Calculated properties

[SevenNet-l3i5 (machine-learned potential)] rhombohedral ScInO₃ [R3c, no. 161]: cell volume (hexagonal axes, Z = 6) = 378.1 Å³
[MACE-MPA-0 (machine-learned potential)] trigonal Co₂NiGe₆ [P-3m1, no. 164]: cell volume = 138.3 Å³, number of atoms in the cell = 9, volume per atom = 15.37 Å³